NaCd$_{2}$AlTe$_{4}$ (space group I$\bar{4}$2m) by HSE → unit cell volume 557.3 Å³, number of formula units Z 2
Sr4Rh4PbSi3 (space group I4mm) by GGA-PBEsol → unit-cell volume (Z = 2) 572.1 Å³, volume per atom 23.84 Å³
Ag2ZnPbS4 (space group I-4) by HSE → cell volume V 383.4 Å³, number of atoms in the cell 16
beta-InSe by r2SCAN+rVV10 → unit cell volume 236.6 Å³, number of formula units Z 4, volume per atom 29.57 Å³
Ga$_{4}$As$_{3}$N (space group P$\bar{4}$3m) by PET-OMAD-S (machine-learned potential) → unit cell volume 155.2 Å³, number of formula units Z 1
VSnGe (space group P3$_{2}$12) by r2SCAN+rVV10 → unit cell volume (Z = 3) 152.7 Å³, volume per atom 16.97 Å³
Ag5Br8 (space group C2/m) by r2SCAN+rVV10 → cell volume V 689.8 Å³, number of formula units Z 2, volume per atom 26.53 Å³
W$_{2}$Ge (space group P$\bar{3}$m1) by HISS+SOC → volume of the conventional unit cell 47.27 Å³, number of formula units Z 1, volume per atom 15.76 Å³
GeSbI$_{2}$ (space group P$\bar{3}$m1) by r2SCAN+rVV10 → unit-cell volume (16 atoms) 567.0 Å³, volume per atom 35.44 Å³
As$_{2}$Te$_{2}$Se (space group P2$_{1}$/m) by GGA-PBEsol → unit cell volume (Z = 2) 271.7 Å³
BaSrNH (space group P3m1) by r2SCAN+rVV10 → volume of the conventional unit cell (8 atoms) 170.1 Å³
GeF$_{4}$ (space group C2/c) by rev-vdW-DF2 (remark: doubtful: two programs disagree under rev-vdW-DF2) → unit cell volume (20 atoms) 300.8 Å³, volume per atom 15.04 Å³
W$_{2}$Zr$_{2}$Se$_{7}$Te (space group P3m1) by GFN1-xTB (tight binding) (remark: doubtful: it relaxed to a cell whose proportions differ from the given one's by over 8%) → volume of the conventional unit cell 256.6 Å³, number of formula units Z 1
MoTiC$_{2}$ (space group P$\bar{6}$m2) by GGA-PBE → volume of the conventional unit cell 47.93 Å³, number of formula units Z 1
BaP$_{2}$ (space group I4$_{1}$/amd) by r²SCAN → unit cell volume (12 atoms) 300.4 Å³, volume per atom 25.03 Å³
YZrIn2 (space group Fm-3m) by WC → cell volume (Z = 4) 378.3 Å³, volume per atom 23.64 Å³